Computed values

Crystal, Space group, Theory, Result
cubic NaWO3, -, r2SCAN+rVV10, unit cell volume 57.90 Å³; number of formula units Z 1
ZrNb3C2N2, #123, HSE06 hybrid DFT, unit cell volume (8 atoms) 89.11 Å³
Ti3Nb3Al2C4, #156, r2SCAN meta-GGA, unit cell volume 157.0 Å³; number of formula units Z 1; volume per atom 13.08 Å³
ZrCoGe2Si2, R3m, DFT (PBEsol), unit cell volume (hexagonal axes) 288.9 Å³; number of atoms in the cell 18
Ba2FeTcO6, #123, r2SCAN+U, unit cell volume (Z = 1) 130.2 Å³; volume per atom 13.02 Å³
CoNi2B3, C2/m, DFT (PBE), unit cell volume 191.7 Å³; number of formula units Z 4
CuAl2Si2As5, #1, r2SCAN meta-GGA, unit cell volume (Z = 1) 214.5 Å³
Li2TaO3, Immm, r2SCAN+rVV10, unit cell volume 108.1 Å³; number of formula units Z 2
FeTeSe, #31, DFT (PBE), unit cell volume (Z = 2) 117.4 Å³
CoAl2F9, Cmcm, PBE+U, unit cell volume (48 atoms) 645.1 Å³; volume per atom 13.44 Å³
Mn8Ni9Al18Sb, #12, r2SCAN meta-GGA, unit cell volume 949.0 Å³; number of atoms in the cell 72
LaScS2, #123, HISS, unit cell volume 87.73 Å³; number of atoms in the cell 4
Hg5SSe4, #160, DFT (PBEsol), unit cell volume (hexagonal axes) 849.0 Å³; number of atoms in the cell 30
LiNb3O8, P21/c, r2SCANh, unit cell volume (Z = 4) 546.2 Å³
NaMgSb, #129, r2SCAN+rVV10, unit cell volume (6 atoms) 161.6 Å³
AuInTe, P3m1, r2SCAN+rVV10, unit cell volume 74.22 Å³; number of atoms in the cell 3; volume per atom 24.74 Å³